[DFT-r2SCAN] GaCo4Sc2Ge3 in P-4m2, No. 115: energy above the ground-state hull = 112 meV atom⁻¹, cohesive energy = 4.52 eV per atom, total DOS at the Fermi energy = 0.80 per eV per atom, Sommerfeld parameter γ from the bare DOS at EF = 19.0 mJ/(mol K²), ρ = 7.00 g/cm³
[DFT-r2SCAN] NiCu in R-3m: energy above the ground-state hull = 30 meV atom⁻¹, cohesive energy = 4.24 eV per atom, total DOS at the Fermi energy = 1.00 per eV per atom, Sommerfeld parameter γ from the bare DOS at EF = 4.72 mJ/(mol K²), ρ = 9.28 g/cm³
[DFT-r2SCAN] SnAl5Sr5 in P-6m2, No. 187: energy above the ground-state hull = 2 meV atom⁻¹, cohesive energy = 3.16 eV per atom, total DOS at the Fermi energy = 0.35 per eV per atom, Sommerfeld parameter γ from the bare DOS at EF = 8.9 mJ/(mol K²), ρ = 3.61 g/cm³, DFT+SOC formation energy = -0.419 eV per atom
[DFT-r2SCAN] Ir5Ni24 in I-43m, No. 217: energy above the ground-state hull = 77 meV atom⁻¹, cohesive energy = 5.01 eV per atom, total DOS at the Fermi energy = 0.90 per eV per atom, Sommerfeld parameter γ from the bare DOS at EF = 61.8 mJ/(mol K²), ρ = 12.02 g/cm³, DFT+SOC formation energy = 0.066 eV per atom
[DFT-r2SCAN] Sn4ZnAu3La2 in P-4m2, No. 115: energy above the ground-state hull = 10 meV atom⁻¹, cohesive energy = 3.89 eV per atom, total DOS at the Fermi energy = 0.28 per eV per atom, Sommerfeld parameter γ from the bare DOS at EF = 6.6 mJ/(mol K²), ρ = 9.69 g/cm³, DFT+SOC formation energy = -0.642 eV per atom
[DFT-r2SCAN] Y4GaSiN in Cmcm: energy above the ground-state hull = 78 meV atom⁻¹, cohesive energy = 5.12 eV per atom, total DOS at the Fermi energy = 0.12 per eV per atom, Sommerfeld parameter γ from the bare DOS at EF = 2.03 mJ/(mol K²), ρ = 4.82 g/cm³
[DFT-r2SCAN] GaPdYCa in F-43m, No. 216: energy above the ground-state hull = 111 meV atom⁻¹, cohesive energy = 3.93 eV per atom, total DOS at the Fermi energy = 0.58 per eV per atom, Sommerfeld parameter γ from the bare DOS at EF = 5.44 mJ/(mol K²), ρ = 5.67 g/cm³
[DFT-r2SCAN] Ti2NpLi3Se6 in C2/m, No. 12: energy above the ground-state hull = 39 meV atom⁻¹, cohesive energy = 4.30 eV per atom, total DOS at the Fermi energy = 0.19 per eV per atom, Sommerfeld parameter γ from the bare DOS at EF = 5.5 mJ/(mol K²), ρ = 5.46 g/cm³, DFT+SOC formation energy = -1.477 eV per atom
[DFT-r2SCAN] PtCo4Zr in F-43m, No. 216: energy above the ground-state hull = 80 meV atom⁻¹, cohesive energy = 5.37 eV per atom, total DOS at the Fermi energy = 1.17 per eV per atom, Sommerfeld parameter γ from the bare DOS at EF = 16.62 mJ/(mol K²), ρ = 11.04 g/cm³, DFT+SOC formation energy = -0.319 eV per atom
[DFT-r2SCAN] NbInS2 in P63/mmc, No. 194: energy above the ground-state hull = 43 meV atom⁻¹, cohesive energy = 4.69 eV per atom, total DOS at the Fermi energy = 0.38 per eV per atom, Sommerfeld parameter γ from the bare DOS at EF = 3.60 mJ/(mol K²), ρ = 5.54 g/cm³
[DFT-r2SCAN] Zn5Ca in Pnma, No. 62: energy above the ground-state hull = 16 meV atom⁻¹, cohesive energy = 1.82 eV per atom, total DOS at the Fermi energy = 0.36 per eV per atom, Sommerfeld parameter γ from the bare DOS at EF = 5.16 mJ/(mol K²), ρ = 5.72 g/cm³
[DFT-r2SCAN] CaNiSn in Pnma: energy above the ground-state hull = 4 meV atom⁻¹, cohesive energy = 3.83 eV per atom, total DOS at the Fermi energy = 0.54 per eV per atom, Sommerfeld parameter γ from the bare DOS at EF = 3.84 mJ/(mol K²), ρ = 5.79 g/cm³, DFT+SOC formation energy = -0.498 eV per atom